Compound & Symmetry & Functional & Result \\
\hline
PdIr$_{2}$ScB & P4/mmm & DFT-r2SCAN & EFG V$_{zz}$ (Sc) -1.77 ×10²¹ V/m²; EFG asymmetry (Sc) 0.00; magnitude of C$_{Q}$(Sc) 9.39 MHz; Sc NQR frequency ν$_{NQR}$ (highest line) 2.01 MHz; EFG asymmetry (Pd) 0.00 \\
Pd2Au8Zn & C2/m & DFT-r2SCAN & EFG V$_{zz}$ (Pd) -0.59 ×10²¹ V/m²; EFG asymmetry (Pd) 0.04; magnitude of C$_{Q}$(Pd) 9.37 MHz; Pd NQR frequency ν$_{NQR}$ (highest line) 2.81 MHz; EFG V$_{zz}$ (Zn) 0.34 ×10²¹ V/m²; EFG asymmetry (Zn) 0.55 \\
Sr2Au3 & Immm & DFT-r2SCAN & EFG V$_{zz}$ (Sr) -3.68 ×10²¹ V/m²; EFG asymmetry (Sr) 0.89; magnitude of C$_{Q}$(Sr) 27.1 MHz; Sr NQR frequency ν$_{NQR}$ (highest line) 4.22 MHz \\
SrLa3P4 & P2/c & r2SCAN+rVV10 & EFG V$_{zz}$ (Sr) 0.82 ×10²¹ V/m²; EFG asymmetry (Sr) 0.08; magnitude of C$_{Q}$(Sr) 6.02 MHz; Sr NQR frequency ν$_{NQR}$ (highest line) 1.00 MHz \\
GaFeCo$_{2}$ & P4/mmm & DFT-r2SCAN & EFG V$_{zz}$ (Co) -1.97 ×10²¹ V/m²; EFG asymmetry (Co) 0.00; magnitude of C$_{Q}$(Co) 20.0 MHz; Co NQR frequency ν$_{NQR}$ (highest line) 4.29 MHz; EFG V$_{zz}$ (Fe) 1.79 ×10²¹ V/m²; EFG asymmetry (Fe) 0.00 \\
FeCuCa$_{2}$O$_{3}$S & P4/nmm & DFT-r2SCAN & EFG V$_{zz}$ (Cu) -0.24 ×10²¹ V/m²; EFG asymmetry (Cu) 0.00; magnitude of C$_{Q}$(Cu) 1.25 MHz; Cu NQR frequency ν$_{NQR}$ (highest line) 0.626 MHz; EFG V$_{zz}$ (Fe) 4.29 ×10²¹ V/m²; EFG asymmetry (Fe) 0.00 \\
CaZrP$_{2}$O$_{8}$ & Pnma & DFT-r2SCAN & EFG V$_{zz}$ (Ca) -4.53 ×10²¹ V/m²; EFG asymmetry (Ca) 0.71; magnitude of C$_{Q}$(Ca) 4.47 MHz; Ca NQR frequency ν$_{NQR}$ (highest line) 0.906 MHz; EFG V$_{zz}$ (Zr) -5.81 ×10²¹ V/m²; EFG asymmetry (Zr) 0.64 \\
NiZr$_{6}$C$_{4}$ & Cmcm & DFT-r2SCAN & EFG V$_{zz}$ (Ni) -7.47 ×10²¹ V/m²; EFG asymmetry (Ni) 0.11; magnitude of C$_{Q}$(Ni) 29.2 MHz; Ni NQR frequency ν$_{NQR}$ (highest line) 14.7 MHz \\
Pa$_{2}$K$_{2}$O$_{5}$F$_{2}$ & I4/mmm & DFT-r2SCAN & EFG V$_{zz}$ (K) -1.90 ×10²¹ V/m²; EFG asymmetry (K) 0.00; magnitude of C$_{Q}$(K) 2.77 MHz; K NQR frequency ν$_{NQR}$ (highest line) 1.38 MHz; EFG V$_{zz}$ (Pa) 15.7 ×10²¹ V/m²; EFG asymmetry (Pa) 0.00 \\
K2B6H6 & Fm-3m & DFT-r2SCAN & EFG V$_{zz}$ (K) 0.00 ×10²¹ V/m²; EFG V$_{zz}$ (B) -0.55 ×10²¹ V/m²; EFG asymmetry (B) 0.00; magnitude of C$_{Q}$(B) 0.542 MHz; B NQR frequency ν$_{NQR}$ (highest line) 0.271 MHz; EFG V$_{zz}$ (H) 1.94 ×10²¹ V/m² \\
SnAu$_{4}$Ag$_{3}$ & I4/mmm & DFT-r2SCAN & EFG V$_{zz}$ (Sn) 2.90 ×10²¹ V/m²; EFG asymmetry (Sn) 0.00 \\
In$_{6}$Ba & P4/nbm & DFT-r2SCAN & EFG V$_{zz}$ (Ba) -1.15 ×10²¹ V/m²; EFG asymmetry (Ba) 0.00; magnitude of C$_{Q}$(Ba) 6.56 MHz; Ba NQR frequency ν$_{NQR}$ (highest line) 3.28 MHz \\
Pt$_{2}$RuV & P4/mmm & DFT-r2SCAN & EFG V$_{zz}$ (V) -1.13 ×10²¹ V/m²; EFG asymmetry (V) 0.00; magnitude of C$_{Q}$(V) 1.42 MHz; V NQR frequency ν$_{NQR}$ (highest line) 0.304 MHz; EFG V$_{zz}$ (Ru) -3.20 ×10²¹ V/m²; EFG asymmetry (Ru) 0.00 \\
Co$_{2}$La$_{3}$Ge$_{4}$ & C2/m & DFT-r2SCAN & EFG V$_{zz}$ (Co) -4.02 ×10²¹ V/m²; EFG asymmetry (Co) 0.97; magnitude of C$_{Q}$(Co) 40.8 MHz; Co NQR frequency ν$_{NQR}$ (highest line) 7.86 MHz \\
RuRh & P-3m1 & DFT-r2SCAN & EFG V$_{zz}$ (Ru) 0.33 ×10²¹ V/m²; EFG asymmetry (Ru) 0.00; magnitude of C$_{Q}$(Ru) 3.69 MHz; Ru NQR frequency ν$_{NQR}$ (highest line) 1.11 MHz; EFG V$_{zz}$ (Rh) 0.78 ×10²¹ V/m²; EFG asymmetry (Rh) 0.00 \\
Ga$_{2}$Ni$_{7}$Ge$_{2}$ & P$\bar{6}$m2 & DFT-r2SCAN & EFG V$_{zz}$ (Ge) 14.1 ×10²¹ V/m²; EFG asymmetry (Ge) 0.00; magnitude of C$_{Q}$(Ge) 66.9 MHz; Ge NQR frequency ν$_{NQR}$ (highest line) 11.2 MHz \\